Calculated properties

r2SCAN with HSE06 band edges gives a Hᵢ center in AlCuSeS in #24 a number of unpaired spins in charge state +1 of 0.00, a number of unpaired spins in charge state 0 of 1 and a number of unpaired spins in charge state -1 of 0.00.